Simulation summary

* Ni3Pt2Ga10 (space group P4/mbm, no. 127): r2SCAN net spin moment 0.00 Bohr magnetons per atom